Calculated properties

| Crystal | System | Method | Remark | Transition level above valence band (+2/+1) [eV] | Transition level above valence band (+1/0) [eV] | Transition level above valence band (0/-1) [eV] | Transition level above valence band (-1/-2) [eV] | Transition level above valence band (+2/0) [eV] | Transition level above valence band (0/-2) [eV] |
|---|---|---|---|---|---|---|---|---|---|
| melt-quenched amorphous La20Al20O60 | Si-on-O substitution, ⟨…⟩ over sites | r2SCAN | the same calculation in HSE06 failed its lab check; a learned potential made the glass | 3.42 | 2.95 | 3.62 | 3.08 | 3.19 | 3.35 |